Calculated properties

CaAuGaAl<sub>2</sub> (space group I4mm); r2SCAN; lightness (L*): 81; CIE 1976 a* coordinate: -4; colour coordinate b*: -1; CIELAB chroma C*: 4
alpha-UO<sub>2</sub>(OH)<sub>2</sub>, (001)-oriented surface, terminated by OH over O; r2SCAN+rVV10; calculated electronic band gap of the surface: 2.17 eV